DFT results

Compound  Symmetry  Theory  Remark  Result
WHfO4  P21, #4  PET-OMat-S (machine-learned potential)  doubtful: it relaxed to a cell whose proportions differ from the given one's by over 8%  volume of the unit cell (Z = 2) 139.9 Å³
SnHgMgSr  F-43m, #216  r²SCAN  -  volume of the unit cell (Z = 4) 436.6 Å³
MgCdSe2  P-4m2  r²SCAN+rVV10  -  volume of the unit cell 108.7 Å³; number of formula units Z 1
K3H2F  Immm  PET-MAD-S 1.6 (machine-learned potential)  -  volume of the unit cell 250.0 Å³; number of formula units Z 2
GaLiO2  Pna21, #33  rVV10  -  volume of the unit cell 177.8 Å³; number of atoms in the cell 16
vacancy-ordered double perovskite Cs2GeCl6  -  PW91  -  volume of the unit cell 1174 Å³; number of formula units Z 4
Pt9MnTa2  P4/mmm, #123  GGA-PBEsol  -  volume of the unit cell (12 atoms) 182.5 Å³
In3Al2N4As  Cm  PET-OMAD-S (machine-learned potential)  -  volume of the unit cell (20 atoms) 311.3 Å³
ordered Sn0.5Si3.5C  Cm, #8  GFN1-xTB (tight binding)  -  volume of the unit cell (20 atoms) 355.1 Å³
Rb4CaCl6  R-3c  r²SCAN+rVV10  -  volume of the unit cell (hexagonal axes) 2097 Å³; number of atoms in the cell 66
TaNbO5  Pm  GGA-PBEsol  -  volume of the unit cell 96.41 Å³; number of formula units Z 1
Mn3K4F12  I41/amd, #141  r²SCAN+U  -  volume of the unit cell 1138 Å³; number of formula units Z 4; volume per atom 14.98 Å³
Sn3CuNi3  Cm, #8  HSE  -  volume of the unit cell 229.7 Å³; number of formula units Z 2
Zn2V3N  P4132, #213  r²SCAN  -  volume of the unit cell 277.3 Å³; number of atoms in the cell 24
SbB7N8  Amm2, #38  GFN1-xTB (tight binding)  -  volume of the unit cell (32 atoms) 336.5 Å³
SnCr3  Pm-3n, #223  GGA-PBEsol  -  volume of the unit cell (8 atoms) 105.9 Å³
UYbTe4  Imm2, #44  r²SCAN+rVV10  -  volume of the unit cell (Z = 2) 364.9 Å³
C14 Ru2Y  -  GGA-PBEsol  -  volume of the unit cell (Z = 4) 206.6 Å³
ZnCdSe2  P-4m2, #115  r²SCAN+rVV10  -  volume of the unit cell 94.72 Å³; number of formula units Z 1; volume per atom 23.68 Å³
MoLiSiAs  P4/nmm, #129  r²SCAN  -  volume of the unit cell 116.0 Å³; number of formula units Z 2
In2Se2S  Cc, #9  r²SCAN+rVV10  -  volume of the unit cell (20 atoms) 562.6 Å³
AgIrBa2C  P4/mmm, #123  MACE-MPA-0 (machine-learned potential)  -  volume of the unit cell (Z = 1) 137.9 Å³; volume per atom 27.59 Å³
RhLa  Cmcm, #63  PBE0  -  volume of the unit cell (Z = 4) 188.7 Å³
2H-TaTe2  P63/mmc, #194  rVV10  -  volume of the unit cell 167.4 Å³; number of atoms in the cell 6